Computed values

When hexagonal RhB is calculated with r²SCAN, the strongest Raman line is 211 cm-1.